DFT results

r2SCAN+SOC gives monoclinic BiNaK₂F₆ in P2₁/c, monoclinic a valence-band spin splitting of 0.00 meV, a valence-band spin-splitting constant of 0.00 eV Å, a SOC-induced conduction-band spin splitting of 0.00 meV and a conduction-band spin-splitting coefficient α of 0.00 eV Å.

r2SCAN+SOC predicts that rhombohedral LaAl$_3$H$_{12}$ in R$\bar{3}$m, #166 has a valence-band spin splitting of 0.00 meV, a valence-band spin-splitting constant of 0.00 eV Å, a SOC-induced conduction-band spin splitting of 0.00 meV and a conduction-band spin-splitting coefficient α of 0.00 eV Å.

r2SCAN+SOC predicts that Rb2Al2P2O in C2/m has a valence-band spin splitting of 0.00 meV, a valence-band spin-splitting constant of 0.00 eV Å, a SOC-induced conduction-band spin splitting of 0.00 meV and a conduction-band spin-splitting coefficient α of 0.00 eV Å.

r2SCAN+SOC gives monoclinic SrSeO$_3$ in P2$_1$/c, #14 a valence-band spin splitting of 0.00 meV, a valence-band spin-splitting constant of 0.00 eV Å, a SOC-induced conduction-band spin splitting of 0.00 meV and a conduction-band spin-splitting coefficient α of 0.00 eV Å.